First-principles data

## triclinic BiNiO$_{3}$, temperature: 300
HSE06 hybrid DFT results
proportion of heat-carrying phonon scattering due to 4-phonon interactions at 300 K (Peierls-Boltzmann equation, HSE06 hybrid functional): 15.8 %
cutoff MFP giving half of the total lattice thermal conductivity at 300 K by the BTE with the HSE06 hybrid functional: 25.3 nm

## BaFe$_{2}$O$_{4}$ (P2$_{1}$, No. 4), temperature: 300
HSE06 hybrid DFT results
proportion of heat-carrying phonon scattering due to 4-phonon interactions at 300 K (Peierls-Boltzmann equation, HSE06 hybrid functional): 16.6 %
cutoff MFP giving half of the total lattice thermal conductivity at 300 K by the BTE with the HSE06 hybrid functional: 21.4 nm